DFT results

Calculations on Y3CoIn (P-1) with r2SCAN yield a ⟨q_Bader⟩(Y) of 1.33 e, a ⟨q_Bader⟩(Co) of -2.17 e and a ⟨q_Bader⟩(In) of -1.81 e.

With r2SCAN+rVV10, we obtain for tetragonal Y₃IrZn₂ (P4/mmm) a computed VBM–CBM gap of 0.00 eV.